When LiGa2 (P6/mmm) is calculated with DFT-PBE, the cell volume V is 52.35 Å³ and the number of atoms in the cell is 3.
When ScAgSn (P-6m2, No. 187) is calculated with DFT-PBEsol, the cell volume V is 60.75 Å³ and the number of formula units Z is 1.
We ran DFT-PBEsol on SrCaMg8Ge6 (I4/mmm, No. 139) and found that its cell volume V is 706.0 Å³ and its number of formula units Z is 2.
We ran DFT-r2SCAN on IrSiSe (P21/c) and found that its cell volume V (Z = 4) is 208.2 Å³.
We ran r2SCANh on MgCN2 (R-3m) and found that its cell volume V (hexagonal axes, Z = 3) is 129.6 Å³ and its volume per atom is 10.80 Å³.
When HfPd2P2 (P-3m1, No. 164) is calculated with HSEsol, the cell volume V is 79.34 Å³ and the number of formula units Z is 1.
When ZnTe (F-43m, No. 216) is calculated with MACE-MPA-0 (machine-learned potential), the cell volume V (Z = 4) is 238.9 Å³.
When Ge3Si7 (I-4m2, No. 119) is calculated with GFN1-xTB (tight binding), the cell volume V is 451.4 Å³ and the number of formula units Z is 2.
When Cd2TeS (P-4m2, No. 115) is calculated with PBE+D3(BJ), the cell volume V is 117.3 Å³ and the number of formula units Z is 1.
We ran PET-OMAD-S (machine-learned potential) on Al3Ga3N4As2 (Amm2, No. 38) and found that its cell volume V is 354.9 Å³ and its number of formula units Z is 2.
We ran DFT-PBE on YVGe3 (Cmmm, No. 65) and found that its cell volume V is 397.0 Å³, its number of formula units Z is 4 and its volume per atom is 19.85 Å³.
We ran DFT-r2SCAN on LiTi13Al26 (Pmmm, No. 47) and found that its cell volume V is 1259 Å³, its number of formula units Z is 2 and its volume per atom is 15.74 Å³.
When TaNb4C5 (R-3m, No. 166) is calculated with DFT-PBE, the cell volume V (hexagonal axes) is 337.7 Å³ and the number of formula units Z is 3.
When WMoRuCu (Pmm2, No. 25) is calculated with DFT (LDA), the cell volume V is 54.80 Å³, the number of formula units Z is 1 and the volume per atom is 13.70 Å³.
When Na2SnAs2 (P-3m1, No. 164) is calculated with DFT-r2SCAN, the cell volume V (5 atoms) is 120.3 Å³.
When L-SbOF is calculated with DFT-r2SCAN, the cell volume V (Z = 4) is 202.8 Å³.